First-principles data

* ScInO2Se (space group #10): MACE-MPA-0 (machine-learned potential) conventional cell volume (5 atoms) 87.73 Å³
* Sr2ZrTiO6 (space group P4mm): MACE-MPA-0+D3(BJ) (machine-learned potential) volume of the unit cell (10 atoms) 134.4 Å³
* L12 Cu3Pt: PBE cell volume V (4 atoms) 51.89 Å³
* InAg7O4 (space group #166): MACE-MPA-0 (machine-learned potential) (remark: doubtful: it relaxed to a cell whose proportions differ from the given one's by over 8%) volume of the unit cell (hexagonal axes, Z = 3) 688.7 Å³
* SrSnS3 (space group #38): PBE conventional cell volume (10 atoms) 255.4 Å³
* MgZnO2 (space group #156): PET-MAD-S 1.6 (machine-learned potential) conventional cell volume (4 atoms) 47.16 Å³
* Ca2PdSn (space group #225): PBE unit-cell volume 405.1 Å³, number of formula units Z 4
* PbVS3 (space group #221): PBEsol unit-cell volume (Z = 1) 97.24 Å³
* Zr8Pb5C6 (space group #10): r2SCAN unit cell volume 365.6 Å³, number of atoms in the cell 19
* Sc5Pb3 (space group P63/mcm): MACE-MPA-0 (a learned potential that was trained on PBE), at its own relaxed structure and not DFT's conventional cell volume (16 atoms) 396.3 Å³, volume per atom 24.77 Å³
* In2AlGaAs3Sb (space group #25): PBEsol volume of the conventional unit cell 214.1 Å³, number of atoms in the cell 8
* PtZn3 (space group #139): MACE-MPA-0 (machine-learned potential) unit-cell volume 115.2 Å³, number of atoms in the cell 8, volume per atom 14.40 Å³